Calculated properties

With MACE-MPA-0 (machine-learned potential), we obtain for the titanium tin oxide TiSn3O8 (space group Immm) a cell volume V of 290.4 Å³ and a number of atoms in the cell of 24.
Calculations on CaB6 (space group Pm-3m) with PBE yield a cell volume V of 71.35 Å³ and a number of atoms in the cell of 7.